Simulation summary

Crystal; Space group; System; Theory; Remark; Result
Cu₃VTe₂Se₂; Cmm2; -; r2SCAN; -; "elastic stiffness C44 20.6 GPa; elastic stiffness C55 19.5 GPa; elastic stiffness C66 24.1 GPa"
MnFe₂Sb₂(PO₄)₆; R-3; -; r2SCAN+U; -; "root-mean-square displacement of manganese along the c axis at 298 K 0.082 Å; 298 K rms displacement ⟨u_⊥c²⟩^(1/2) of manganese atoms 0.126 Å; root-mean-square displacement of iron along the c axis at 298 K 0.066 Å; 298 K rms displacement ⟨u_⊥c²⟩^(1/2) of iron atoms 0.077 Å; root-mean-square displacement of antimony along the c axis at 298 K 0.068 Å; 298 K rms displacement ⟨u_⊥c²⟩^(1/2) of antimony atoms 0.062 Å"
AgCl(110) (Fm-3m)/K₂SiF₆(110) (Fm-3m); -; -; r2SCAN+rVV10; -; "interfacial work of separation 0.40 J m-2; minimum interfacial distance 2.86 Å; interfacial dipole 1.15 eV"
Ca(PF₆)F; P-1; -; r2SCAN; -; "optical dielectric constant 2.02; ionic contribution to the dielectric constant 3.74; n 1.42; optical anisotropy Δn 0.017; sub-bandgap reflectance 0.030; electronic polarizability 6.41 Å³ per formula unit"
Sr3InP3; Pnma; -; r2SCAN+rVV10; -; "average partial charge on strontium by Bader partitioning 1.43 e; average partial charge on indium by Bader partitioning 0.71 e; average partial charge on phosphorus by Bader partitioning -1.66 e"
NbMo14Cr; P4/mmm; -; r2SCAN; -; "real part ε_1 of the complex permittivity for 633 nm light -0.50; imaginary dielectric function ε_2(633 nm) 34"
Pt4Mn5; I4/mmm; on the lattice of Pt4Ni5; PBEsol; doubtful; magnetic moment per atom 0.62 μB/atom
amorphous Bi50Ta50 oxide; -; -; r2SCAN+rVV10; a learned potential made the glass; "k_min(300 K) in the Cahill-Pohl model 0.59 W m⁻¹ K⁻¹; Cahill minimum lattice thermal conductivity κ_min at high temperature 0.61 W m⁻¹ K⁻¹; longitudinal sound velocity v_l 3.26 km/s; shear wave speed 1.77 km/s"
AgCuGa₂Te₂Se₂; C2; -; r2SCAN+rVV10; -; energy spacing of the two uppermost valence bands 0.01 eV
LaZnHfAs₃; P2₁/m; neutral Zn antisite on the As site (next to 1 Hf, 2 La and 3 Zn), 24-atom cell, from the pure elements; r2SCAN+rVV10; -; energy of formation 2.53 eV
RhGe₂; I4/mcm; -; optB88-vdW; -; "C33 219.5 GPa; C44 24.86 GPa; Poisson's ratio from the Hill-averaged bulk and shear moduli 0.329; v_L (polycrystal) 4.687 km/s; v_t (polycrystal) 2.365 km/s; elastic-constant Debye temperature T_D 308.5 K"
Ba7B4Se13; C2/c; -; HSE06; -; calculated bandgap 2.87 eV